Crystal  Space group  Case  Method  Remark  Result
Mn-Pt-Ga compound MnPt4Ga2  Ibam  (110)-oriented surface  DFT (r2SCAN)  on (110), O next to Ga, H to Pt  barrier to splitting gaseous H2O in r2SCAN 0.11 eV; barrier to splitting adsorbed H2O in r2SCAN 0.62 eV; transition-state energy for splitting H2O in r2SCAN 0.11 eV; energy of H2O's fragments side by side in r2SCAN -0.48 eV
Sb4S3Te3  P2/m  -  vdW-DF-cx  doubtful: it includes the strain energy of another functional's geometry  formation energy -0.20 eV/atom